Calculated properties

Formula	Space group	Theory	Result
Zr3OsCu	#63	r2SCAN	mean Bader charge on zirconium atoms 1.10 e; mean Bader charge on osmium atoms -2.30 e; mean Bader charge on copper atoms -0.83 e
β-GaBr2	-	r2SCAN+rVV10	mean Bader charge on gallium atoms 1.06 e; mean Bader charge on bromine atoms -0.53 e
La4Ir2Br	#166	r2SCAN+rVV10	mean Bader charge on lanthanum atoms 1.24 e; mean Bader charge on iridium atoms -2.05 e; mean Bader charge on bromine atoms -0.85 e
Ca2CuAl4Ge2	#139	r2SCAN	mean Bader charge on calcium atoms 1.31 e; mean Bader charge on copper atoms -3.15 e; mean Bader charge on aluminum atoms 1.31 e; mean Bader charge on germanium atoms -2.37 e
Ni2RhSb	#12	r2SCAN	mean Bader charge on nickel atoms 0.00 e; mean Bader charge on rhodium atoms -0.44 e; mean Bader charge on antimony atoms 0.44 e
CaAg2In3	#71	r2SCAN	mean Bader charge on calcium atoms 1.38 e; mean Bader charge on silver atoms -0.70 e; mean Bader charge on indium atoms 0.00 e
Mg8Ag2Sn	#12	r2SCAN	mean Bader charge on magnesium atoms 1.22 e; mean Bader charge on silver atoms -3.49 e; mean Bader charge on tin atoms -2.77 e
Ca2ZrTiGe2O10	P-1	r2SCAN	mean Bader charge on calcium atoms 1.64 e; mean Bader charge on zirconium atoms 2.72 e; mean Bader charge on titanium atoms 2.38 e; mean Bader charge on germanium atoms 2.46 e; mean Bader charge on oxygen atoms -1.33 e
double perovskite Ca3TeO6	-	r2SCAN	mean Bader charge on calcium atoms 1.60 e; mean Bader charge on tellurium atoms 3.43 e; mean Bader charge on oxygen atoms -1.37 e
Mn2Al3	P4132	r2SCAN	mean Bader charge on manganese atoms -0.68 e; mean Bader charge on aluminum atoms 0.45 e
Mg2FeF6	#136	r2SCAN+U	mean Bader charge on magnesium atoms 1.80 e; mean Bader charge on iron atoms 1.61 e; mean Bader charge on fluorine atoms -0.87 e
La2Ni4InSn3	#115	r2SCAN	mean Bader charge on lanthanum atoms 1.54 e; mean Bader charge on nickel atoms -0.60 e; mean Bader charge on indium atoms 0.03 e; mean Bader charge on tin atoms -0.23 e
FrNa2TaSe4	#121	r2SCAN+rVV10	mean Bader charge on francium atoms 0.79 e; mean Bader charge on sodium atoms 0.86 e; mean Bader charge on tantalum atoms 1.89 e; mean Bader charge on selenium atoms -1.10 e
CeAg2Cl8	#15	r2SCAN+rVV10	mean Bader charge on silver atoms 0.63 e; mean Bader charge on cerium atoms 2.20 e; mean Bader charge on chlorine atoms -0.43 e
La2MgPt4Sb3	P-4m2	r2SCAN	mean Bader charge on lanthanum atoms 1.63 e; mean Bader charge on magnesium atoms 1.56 e; mean Bader charge on platinum atoms -1.36 e; mean Bader charge on antimony atoms 0.21 e
Hf2Zr3NbN6	#12	r2SCAN	mean Bader charge on hafnium atoms 2.16 e; mean Bader charge on zirconium atoms 1.97 e; mean Bader charge on niobium atoms 1.52 e; mean Bader charge on nitrogen atoms -1.96 e